First-principles data

With r2SCAN, we obtain for TiRhAs in Pnma, no. 62 an energy above hull of 53 meV/atom, a cohesive energy of 5.29 eV/atom, a states at Fermi level of 0.14 per eV per atom, an unenhanced Sommerfeld coefficient of 0.96 mJ/(mol K²) and a density of 8.36 g/cm³. Calculations on Ca2Mg3Si4 in C2/m, no. 12 with r2SCAN yield an energy above hull of 26 meV/atom, a cohesive energy of 3.46 eV/atom, a states at Fermi level of 0.28 per eV per atom, an unenhanced Sommerfeld coefficient of 5.85 mJ/(mol K²) and a density of 2.29 g/cm³. Calculations on the (100) facet of Ta3Nb2Fe in Cmmm, no. 65 (film 9.0 angstroms in thickness) with PBEsol+DMFT yield an electronic heat capacity coefficient γ of 22.818 mJ/(mol K²). With r²SCAN+rVV10, we obtain for vacancy-ordered double perovskite Cs2PtCl6 in Fm-3m a vibrational entropy (50 K) of 62.1 J/(mol K), a vibrational entropy (100 K) of 144.9 J/(mol K), a vibrational entropy (200 K) of 266.4 J/(mol K), a vibrational entropy (298 K) of 348.3 J/(mol K), a vibrational entropy (600 K) of 499.5 J/(mol K) and a vibrational entropy (1000 K) of 612.9 J/(mol K). Calculations on Pt12Cu3Ga in P4/mmm, no. 123 with r2SCAN yield an energy above hull of 19 meV/atom, a cohesive energy of 5.37 eV/atom, a states at Fermi level of 0.80 per eV per atom, an unenhanced Sommerfeld coefficient of 30.2 mJ/(mol K²), a density of 18.55 g/cm³ and a formation energy with spin-orbit coupling of -0.189 eV/atom. Calculations on ErMn2Si2 in I4/mmm with r²SCAN, quasi-harmonic to first order, at constant pressure, with the electrons' part, if any yield a heat capacity at constant pressure at 300 K by r2SCAN of 112.5 J/(mol K). Calculations on In2WN4 in Imma, no. 74 with PET-MAD, harmonic, at constant volume, on a structure that the potential relaxed and DFT didn't yield a harmonic heat capacity at 298 K by a learned potential of 133.7 J/(mol K). Calculations on YPt2ZnGa in I-4m2, no. 119 with r2SCAN yield an energy above hull of 41 meV/atom, a cohesive energy of 4.91 eV/atom, a states at Fermi level of 0.44 per eV per atom, an unenhanced Sommerfeld coefficient of 5.15 mJ/(mol K²), a density of 11.16 g/cm³ and a formation energy with spin-orbit coupling of -0.930 eV/atom. With r2SCAN, we obtain for FeCr2Te4 in C2/m, no. 12 an energy above hull of 52 meV/atom, a cohesive energy of 3.27 eV/atom, a states at Fermi level of 0.30 per eV per atom, an unenhanced Sommerfeld coefficient of 4.97 mJ/(mol K²), a density of 6.50 g/cm³ and a formation energy with spin-orbit coupling of -0.307 eV/atom. Calculations on Ca2SnBi6 in C2/m with r²SCAN+rVV10 yield an energy above hull of 103 meV/atom, a cohesive energy of 2.90 eV/atom, a states at Fermi level of 0.39 per eV per atom, an unenhanced Sommerfeld coefficient of 8.28 mJ/(mol K²), a density of 8.68 g/cm³ and a formation energy with spin-orbit coupling of -0.339 eV/atom. With PBEsol+DMFT, we obtain for Co2Ni in I4/mmm, no. 139 an electronic heat capacity coefficient γ of 49.20 mJ/(mol K²). With r²SCAN+rVV10, we obtain for Ge23Sb6Se47S24 glass (remark: a learned potential made the glass) a vibrational entropy at 300 K of 4.56 k_B per atom and a zero-point energy of 32.2 meV/atom. With PBEsol+DMFT, we obtain for the (001) facet of VAl12 in Im-3, no. 204 (film 11.3 angstroms in thickness) an electronic heat capacity coefficient γ of 19.12 mJ/(mol K²). Calculations on Ti2VIn in Fm-3m, no. 225 (double counting: fixed, bands: pbesol, kelvin: 600) with PBEsol+DMFT at 600 K with a fixed double counting yield a magnetic ions' share of the states at the poorer edge of the gap by DMFT, taken as 0 if there is no gap or a wide band sets it of 0.00 % and an electronic heat capacity coefficient by DMFT of 33.68 mJ/(mol K²). Calculations on Sc2Ag4In3 in P-3m1, no. 164 with r2SCAN yield an energy above hull of 63 meV/atom, a cohesive energy of 3.23 eV/atom, a states at Fermi level of 0.40 per eV per atom, an unenhanced Sommerfeld coefficient of 8.55 mJ/(mol K²) and a density of 8.04 g/cm³. Calculations on CaRh4P3 in P4/mmm, no. 123 with PBEsol+DMFT yield an electronic heat capacity coefficient γ of 8.232 mJ/(mol K²).